Mg2CdIO6 in R3
functional: DFT (r2SCAN)
magnetic moment: 0.00 μB per atom

K2AgMnBr6 in C2/m, spins alternating (010) planes
functional: DFT (PBEsol)
magnetic moment: 0.00 μB per atom

CoMnSe3 in P1
functional: r2SCAN+rVV10
magnetic moment: 0.20 μB per atom

Ruddlesden-Popper Sr3Co2O7
functional: r2SCAN+U
magnetic moment: 0.50 μB per atom

Eu4PdCuZn2 in P-6m2
functional: r2SCAN+D3(BJ)
magnetic moment: 3.81 μB per atom

Zr6Cr3Ir2Au in Cmmm
functional: TM
magnetic moment: 0.23 μB per atom

ZrO2-type SnO2 in Pbca
functional: DFT (r2SCAN)
magnetic moment: 0.00 μB per atom

SrCu(SeO4)2 in P-1
functional: r2SCAN+U
magnetic moment: 0.08 μB per atom

Co4Ru2NiPdCu6 in Amm2
functional: DFT (PBEsol)
magnetic moment: 0.32 μB per atom

HfSi2O6 in Ibam
functional: DFT (r2SCAN)
magnetic moment: 0.00 μB per atom

Sr2GdCu2GaO7 in Ima2
functional: r2SCAN+U
magnetic moment: 0.00 μB per atom

Sr2IrO3 in Immm
functional: DFT (r2SCAN)
magnetic moment: 0.00 μB per atom

CoSnGe in Pc
functional: DFT (r2SCAN)
magnetic moment: 0.00 μB per atom

CuCdSnO4 in Imma
functional: DFT (r2SCAN)
magnetic moment: 0.00 μB per atom

Ta2PtSe6 in Cc
functional: r2SCAN+rVV10
magnetic moment: 0.00 μB per atom

Cu4SnO4 in Immm
functional: r2SCAN+rVV10
magnetic moment: 0.00 μB per atom

LaCmBr6 in P-6
functional: hybrid DFT (HSE06)
magnetic moment: 0.88 μB per atom

MnF2 in Fm-3m
functional: r2SCAN+U
magnetic moment: 0.00 μB per atom

SrVP2O8 in C2/m
functional: r2SCAN+D3(BJ)-ATM
magnetic moment: 0.08 μB per atom

Pb7C2 in Pmma
functional: DFT (r2SCAN)
magnetic moment: 0.00 μB per atom

NaAgSiF6 in P212121
functional: DFT (r2SCAN)
magnetic moment: 0.00 μB per atom

Ce5ThP6 in C2/m
functional: DFT (r2SCAN)
magnetic moment: 0.40 μB per atom

perovskite NaCoF3
functional: HISS
remark: not the ground state
magnetic moment: 0.60 μB per atom

Sr2CuGa3 in Fmmm
functional: DFT (r2SCAN)
magnetic moment: 0.00 μB per atom